DFT results

When IrRh3 in #187 is calculated with PET-OMat-S (machine-learned potential), the cell volume is 56.91 Å³, the number of atoms in the cell is 4 and the volume per atom is 14.23 Å³.

When In3GaP2As2 in #8 is calculated with DFT-r2SCAN, the volume of the conventional unit cell is 410.0 Å³ and the number of formula units Z is 2.